[r2SCAN meta-GGA] In(NO3)3 [Cc] (remark: signs depend on the cell's orientation): ionic contribution to the Pockels coefficient r33 = 1.97 pm/V, ionic contribution to the Pockels coefficient r42 = 0.68 pm/V, ionic contribution to the Pockels coefficient r23 = 0.65 pm/V, ionic contribution to the Pockels coefficient r11 = 1.38 pm/V, ionic contribution to the Pockels coefficient r62 = 0.01 pm/V, ionic contribution to the Pockels coefficient r21 = -0.13 pm/V
[r2SCAN meta-GGA] Sr2RhCoSi2 [P-4m2], under biaxial strain of +1.2% in the (001) plane: average volume per atom = 24.3 Å^3/atom
[r2SCAN + spin-orbit coupling] Sb2Te2Se [R3m], free holes (remark: The undoped crystal's own electrons and holes change the coefficient by 10 μV/K or more up to 10¹⁸ per cm³ at 300 K, up to 10¹⁹ at 600 K and up to 10²⁰ at 900 K, and the second set's often at heavier doping and lower temperature too. Those values hang on the gap, and on giving electrons and holes the same relaxation time. r2SCAN usually makes a gap too narrow. HSE06 gives these bands a gap of 0.28 eV): thermopower at 300 K for a doping level of 1e+18 cm⁻³ = 340 μV K⁻¹, thermopower at 300 K for a doping level of 1e+19 cm⁻³ = 222 μV K⁻¹, thermopower at 300 K for a doping level of 1e+20 cm⁻³ = 132 μV K⁻¹, thermopower at 300 K for a doping level of 1e+21 cm⁻³ = 33 μV K⁻¹
[r2SCAN meta-GGA] MgTiCo4 [F-43m]: d(log moment)/d(log volume) = 1.16, B = 149 GPa
[r2SCAN meta-GGA] SrIr2Al9 [P6/mmm]: unscreened intraband plasma energy = 3.36 eV, minimum unscreened ħω_p over polarizations = 3.00 eV, lowest plasmon frequency = 15.91 eV, α_s (opaque sample) = 47 %, luminous transmittance T_lum for a 10 nm thin film = 12 %, spectral extent of optical hyperbolicity = 0.15 eV
[HSE06 + spin-orbit coupling] SrTiO3 [Imma], negative charge carriers (e⁻): thermopower at 600 K for a doping level of 1e+18 cm⁻³ = -698 μV K⁻¹, thermopower at 600 K for a doping level of 1e+19 cm⁻³ = -500 μV K⁻¹, thermopower at 600 K for a doping level of 1e+20 cm⁻³ = -306 μV K⁻¹, thermopower at 600 K for a doping level of 1e+21 cm⁻³ = -132 μV K⁻¹
[r2SCAN meta-GGA] HfZrBiAs [P63mc]: DOS at the Fermi level (SOC included) = 0.24 per eV per atom
[r2SCAN+rVV10 shifted to the HSE06 gap] KFe(CO)3(CN)3 [R-3]: direct absorption edge (α = 1 μm⁻¹) = 5.91 eV, calculated absorption onset energy minus bandgap = 0.00 eV, direct absorption edge (α = 10 μm⁻¹) = 6.00 eV, direct absorption coefficient at 589 nm = 0.00 per μm, ideal solar cell efficiency η (thickness L = 0.5 μm, direct absorption) = 0.0 %
[r2SCAN+rVV10] ZnRe2O8 [P-3m1]: shortest Re–O distance = 1.71 Å, shortest Zn–O distance = 2.04 Å
[HSE06 hybrid DFT] CaHfPt2Sn [I-4m2], in the unit cell of CaTiPt2Sn: min. optical phonon freq. at Γ (imag. as negative) = 88.13 cm⁻¹
[PET-MAD-S 1.6 (machine-learned potential)] ScHf2N [Cmmm] (remark: without LO-TO splitting): highest phonon wavenumber at q = 0 (without LO–TO splitting) = 570 cm⁻¹
[DFT (PBEsol)] Ag2CdSiSe4 [I-42m], +1% [001] uniaxial strain: average volume per atom = 25.0 Å^3/atom
[r2SCAN + spin-orbit coupling] InAlSb2 [R3m] (remark: The undoped crystal's own electrons and holes change the coefficient by 10 μV/K or more up to 10¹⁸ per cm³ at 900 K, and the second set's often at heavier doping and lower temperature too. Those values hang on the gap, and on giving electrons and holes the same relaxation time. r2SCAN usually makes a gap too narrow. HSE06 gives these bands a gap of 0.91 eV): σ/τ at zero doping and T = 600 K = 0.0029 ×10¹⁸ per Ω m s, σ/τ at zero doping and T = 900 K = 0.067 ×10¹⁸ per Ω m s
[r2SCAN with HSE06 band edges] hexagonal InGaO3 [P63/mmc], N on O's site, site 2b at 0 0 0.25: triple donor level (+3/+2) below E_c = 2.56 eV, acceptor level (0/-1) above E_v = 2.77 eV, acceptor level (0/-1) below E_c = 0.51 eV
[r2SCAN meta-GGA] NbCoIr2 [Cmcm]: 11 component of the elastic stiffness tensor in Voigt notation = 498 GPa, 12 component of the elastic stiffness tensor in Voigt notation = 175 GPa, 13 component of the elastic stiffness tensor in Voigt notation = 138 GPa, 22 component of the elastic stiffness tensor in Voigt notation = 474 GPa, 23 component of the elastic stiffness tensor in Voigt notation = 182 GPa, 33 component of the elastic stiffness tensor in Voigt notation = 525 GPa
[r2SCAN meta-GGA] Co3GeSi2 [P6/mmm]: mean atoms-in-molecules (AIM) charge on Co = -0.39 e, mean atoms-in-molecules (AIM) charge on Ge = 0.30 e, mean atoms-in-molecules (AIM) charge on Si = 0.44 e